Simulation summary

compound & symmetry & method & result \\
\hline
half-Heusler HfRhAs & - & DFT-HSE06 & volume of the conventional unit cell (Z = 4) 219.4 Å³; volume per atom 18.28 Å³ \\
zinc silicon nitride (ZnSiN$_2$) & P3m1 & MACE-MPA-0 (machine-learned potential) & cell volume (Z = 1) 43.43 Å³; volume per atom 10.86 Å³ \\
LuPt$_2$Au & I-4m2 & DFT-r2SCAN & unit-cell volume (Z = 2) 139.4 Å³ \\
TaRu & Pnma & rev-vdW-DF2 & unit cell volume (Z = 4) 127.6 Å³; volume per atom 15.95 Å³ \\
HfFe$_5$ & F-43m & DFT-r2SCAN & volume of the unit cell 319.7 Å³; number of formula units Z 4; volume per atom 13.32 Å³ \\
hexagonal Ni$_2$In & - & PW91 & volume of the unit cell 84.45 Å³; number of atoms in the cell 6 \\
cubic lanthanum aluminate & Pm-3m & PET-OMat-S (machine-learned potential) & volume of the conventional unit cell 55.31 Å³; number of atoms in the cell 5 \\
MgV$_6$O$_{14}$(OH)$_2$·2H$_2$O & P1 & r2SCAN+U & unit-cell volume 349.4 Å³; number of atoms in the cell 31 \\
IrNi5CuAg & Immm & DFT-PBEsol & unit-cell volume (16 atoms) 188.4 Å³ \\
PbZnSe2 & Cm & DFT-HSE06 & volume of the unit cell (16 atoms) 472.3 Å³ \\
TaVCr & P4$_1$22 & DFT-PBEsol & unit cell volume 168.2 Å³; number of atoms in the cell 12; volume per atom 14.02 Å³ \\
CsHfTe$_2$ & R3m & DFT-HSE06 & cell volume V (hexagonal axes) 408.0 Å³; number of atoms in the cell 12 \\
Ba$_2$MgZnGe$_2$ & P-4m2 & SG4 & unit cell volume (6 atoms) 158.1 Å³; volume per atom 26.35 Å³ \\
Ir$_4$Hg$_3$Si & I4/mmm & DFT-r2SCAN & unit cell volume 257.1 Å³; number of atoms in the cell 16 \\
CaMgS$_2$ & Cmcm & SG4 & volume of the conventional unit cell (Z = 4) 347.2 Å³ \\
HfTa2WC4 & Pmm2 & DFT-r2SCAN & conventional cell volume (8 atoms) 89.53 Å³ \\